With DFT-r2SCAN, we obtain for GeSi3 (space group P3m1) (+0.8% biaxial strain in the (0001) plane) an orientationally averaged effective hole mass (harmonic average) of 0.209 m_e, an elastic strain energy of 1.807 meV/atom and a direction-averaged in-plane stress σ$_{ip}$ (positive for tension) of 1.797 GPa.